At the DFT-PBEsol level, La2GaSe (space group R-3m) shows an elastic stiffness coefficient c33 of 90.58 GPa, an elastic stiffness coefficient c44 of 51.29 GPa, a Drude ħω_p (rms average over x, y and z) of 2.932 eV, an intraband plasma frequency ω_p (E ∥ ab) of 3.230 eV, a c-axis Drude plasma frequency of 2.221 eV and an orientation-averaged ρλ product of 23.10 10⁻¹⁶ Ω m².